r2SCAN meta-GGA gives Mg4Ni3Cu [P4/mmm, tetragonal] a reflectivity for light of wavelength 450 nm of 55 %, a reflectivity for light of wavelength 550 nm of 54 %, a reflectivity for light of wavelength 633 nm of 58 % and a reflectivity for light of wavelength 650 nm of 59 %.
r2SCAN meta-GGA predicts that Ba2ZnTcO6 [Fm-3m, cubic] has a reflectivity for light of wavelength 450 nm of 29 %, a reflectivity for light of wavelength 550 nm of 22 %, a reflectivity for light of wavelength 633 nm of 20 % and a reflectivity for light of wavelength 650 nm of 21 %.
r2SCAN meta-GGA predicts that CaNiSi [P2_1/c, monoclinic] has a reflectivity for light of wavelength 450 nm of 48 %, a reflectivity for light of wavelength 550 nm of 53 %, a reflectivity for light of wavelength 633 nm of 53 % and a reflectivity for light of wavelength 650 nm of 53 %.
r2SCAN meta-GGA gives LaHf5 [P-62m, hexagonal] a reflectivity for light of wavelength 450 nm of 58 %, a reflectivity for light of wavelength 550 nm of 58 %, a reflectivity for light of wavelength 633 nm of 59 % and a reflectivity for light of wavelength 650 nm of 59 %.
r2SCAN meta-GGA predicts that MgIr4Sn6 [I-42m] has a reflectivity for light of wavelength 450 nm of 46 %, a reflectivity for light of wavelength 550 nm of 42 %, a reflectivity for light of wavelength 633 nm of 40 % and a reflectivity for light of wavelength 650 nm of 40 %.
r2SCAN meta-GGA gives ordered Hf0.5Ti0.5N [P6_3/mmc, hexagonal] a reflectivity for light of wavelength 450 nm of 53 %, a reflectivity for light of wavelength 550 nm of 64 %, a reflectivity for light of wavelength 633 nm of 68 % and a reflectivity for light of wavelength 650 nm of 68 %.
r2SCAN meta-GGA gives TaRu3 [P6_3/mmc, hexagonal] a reflectivity for light of wavelength 450 nm of 60 %, a reflectivity for light of wavelength 550 nm of 61 %, a reflectivity for light of wavelength 633 nm of 65 % and a reflectivity for light of wavelength 650 nm of 65 %.
r2SCAN meta-GGA predicts that ordered FeGa0.5Al0.5 [I4/mmm, tetragonal] has a reflectivity for light of wavelength 450 nm of 46 %, a reflectivity for light of wavelength 550 nm of 44 %, a reflectivity for light of wavelength 633 nm of 50 % and a reflectivity for light of wavelength 650 nm of 51 %.
r2SCAN meta-GGA predicts that ZrCuAgAl [F-43m] has a reflectivity for light of wavelength 450 nm of 43 %, a reflectivity for light of wavelength 550 nm of 40 %, a reflectivity for light of wavelength 633 nm of 50 % and a reflectivity for light of wavelength 650 nm of 51 %.
r2SCAN meta-GGA predicts that Nb6CoAs2 [P-62m, hexagonal] has a reflectivity for light of wavelength 450 nm of 52 %, a reflectivity for light of wavelength 550 nm of 55 %, a reflectivity for light of wavelength 633 nm of 57 % and a reflectivity for light of wavelength 650 nm of 57 %.
r2SCAN meta-GGA predicts that ordered Mg0.5Zn0.5Au [Fm-3m, cubic] has a reflectivity for light of wavelength 450 nm of 84 %, a reflectivity for light of wavelength 550 nm of 80 %, a reflectivity for light of wavelength 633 nm of 71 % and a reflectivity for light of wavelength 650 nm of 71 %.
r2SCAN+rVV10 predicts that Au2InGeTe4 [I-4, tetragonal] has a reflectivity for light of wavelength 450 nm of 35 %, a reflectivity for light of wavelength 550 nm of 36 %, a reflectivity for light of wavelength 633 nm of 40 % and a reflectivity for light of wavelength 650 nm of 40 %.
r2SCAN meta-GGA gives Ba2SrMg2In2 [R-3m, rhombohedral] a reflectivity for light of wavelength 450 nm of 51 %, a reflectivity for light of wavelength 550 nm of 56 %, a reflectivity for light of wavelength 633 nm of 59 % and a reflectivity for light of wavelength 650 nm of 59 %.
r2SCAN meta-GGA predicts that PdAg [C2/m, monoclinic] has a reflectivity for light of wavelength 450 nm of 52 %, a reflectivity for light of wavelength 550 nm of 56 %, a reflectivity for light of wavelength 633 nm of 61 % and a reflectivity for light of wavelength 650 nm of 61 %.
r2SCAN meta-GGA predicts that Y2TaIr4Ga3 [P-4m2] has a reflectivity for light of wavelength 450 nm of 50 %, a reflectivity for light of wavelength 550 nm of 46 %, a reflectivity for light of wavelength 633 nm of 49 % and a reflectivity for light of wavelength 650 nm of 50 %.
r2SCAN meta-GGA predicts that RhPd3As2 [Ibam, orthorhombic] has a reflectivity for light of wavelength 450 nm of 47 %, a reflectivity for light of wavelength 550 nm of 48 %, a reflectivity for light of wavelength 633 nm of 52 % and a reflectivity for light of wavelength 650 nm of 52 %.
r2SCAN meta-GGA gives LaMgIrGe2 [I-4m2, tetragonal] a reflectivity for light of wavelength 450 nm of 47 %, a reflectivity for light of wavelength 550 nm of 47 %, a reflectivity for light of wavelength 633 nm of 49 % and a reflectivity for light of wavelength 650 nm of 48 %.
r2SCAN meta-GGA predicts that NbPtGa [P6_3/mmc, hexagonal] has a reflectivity for light of wavelength 450 nm of 54 %, a reflectivity for light of wavelength 550 nm of 55 %, a reflectivity for light of wavelength 633 nm of 57 % and a reflectivity for light of wavelength 650 nm of 58 %.
r2SCAN meta-GGA predicts that TaV4Fe5 [P4/mmm, tetragonal] has a reflectivity for light of wavelength 450 nm of 51 %, a reflectivity for light of wavelength 550 nm of 47 %, a reflectivity for light of wavelength 633 nm of 51 % and a reflectivity for light of wavelength 650 nm of 52 %.
r2SCAN meta-GGA predicts that Sr3Al2Si4 [C2/m, monoclinic] has a reflectivity for light of wavelength 450 nm of 39 %, a reflectivity for light of wavelength 550 nm of 29 %, a reflectivity for light of wavelength 633 nm of 28 % and a reflectivity for light of wavelength 650 nm of 29 %.
r2SCAN meta-GGA predicts that Hf2IrZn [P2_1/m, monoclinic] has a reflectivity for light of wavelength 450 nm of 42 %, a reflectivity for light of wavelength 550 nm of 52 %, a reflectivity for light of wavelength 633 nm of 52 % and a reflectivity for light of wavelength 650 nm of 52 %.
r2SCAN meta-GGA gives Ba2Ag3GaAl4 [P-4m2] a reflectivity for light of wavelength 450 nm of 49 %, a reflectivity for light of wavelength 550 nm of 60 %, a reflectivity for light of wavelength 633 nm of 68 % and a reflectivity for light of wavelength 650 nm of 68 %.
r2SCAN meta-GGA predicts that Ta3Al3C [Fd-3m] has a reflectivity for light of wavelength 450 nm of 48 %, a reflectivity for light of wavelength 550 nm of 50 %, a reflectivity for light of wavelength 633 nm of 53 % and a reflectivity for light of wavelength 650 nm of 53 %.
r2SCAN meta-GGA predicts that Ru3GaGe2 [P4/mmm, tetragonal] has a reflectivity for light of wavelength 450 nm of 51 %, a reflectivity for light of wavelength 550 nm of 45 %, a reflectivity for light of wavelength 633 nm of 40 % and a reflectivity for light of wavelength 650 nm of 39 %.
r2SCAN meta-GGA predicts that Hf4Rh2In5 [P2/m, monoclinic] has a reflectivity for light of wavelength 450 nm of 51 %, a reflectivity for light of wavelength 550 nm of 53 %, a reflectivity for light of wavelength 633 nm of 58 % and a reflectivity for light of wavelength 650 nm of 58 %.
r2SCAN meta-GGA gives NiZn [C2/m] a reflectivity for light of wavelength 450 nm of 45 %, a reflectivity for light of wavelength 550 nm of 49 %, a reflectivity for light of wavelength 633 nm of 55 % and a reflectivity for light of wavelength 650 nm of 56 %.
r2SCAN meta-GGA gives HfAuZn [P63/mmc] a reflectivity for light of wavelength 450 nm of 49 %, a reflectivity for light of wavelength 550 nm of 52 %, a reflectivity for light of wavelength 633 nm of 50 % and a reflectivity for light of wavelength 650 nm of 50 %.
r2SCAN meta-GGA gives La2AuSi [P2_1/m, monoclinic] a reflectivity for light of wavelength 450 nm of 49 %, a reflectivity for light of wavelength 550 nm of 49 %, a reflectivity for light of wavelength 633 nm of 51 % and a reflectivity for light of wavelength 650 nm of 51 %.
r2SCAN meta-GGA predicts that Ca6ScS8 [Fm-3m, cubic] has a reflectivity for light of wavelength 450 nm of 14 %, a reflectivity for light of wavelength 550 nm of 12 %, a reflectivity for light of wavelength 633 nm of 10 % and a reflectivity for light of wavelength 650 nm of 9 %.
r2SCAN meta-GGA gives Sc3AuZn2 [P4/mmm, tetragonal] a reflectivity for light of wavelength 450 nm of 40 %, a reflectivity for light of wavelength 550 nm of 46 %, a reflectivity for light of wavelength 633 nm of 48 % and a reflectivity for light of wavelength 650 nm of 48 %.
r2SCAN+rVV10 gives HfTa2Se6 [C2/m, monoclinic] a reflectivity for light of wavelength 450 nm of 23 %, a reflectivity for light of wavelength 550 nm of 40 %, a reflectivity for light of wavelength 633 nm of 45 % and a reflectivity for light of wavelength 650 nm of 46 %.
r2SCAN meta-GGA predicts that BaIrPdIn2 [P4/nmm] has a reflectivity for light of wavelength 450 nm of 52 %, a reflectivity for light of wavelength 550 nm of 59 %, a reflectivity for light of wavelength 633 nm of 59 % and a reflectivity for light of wavelength 650 nm of 59 %.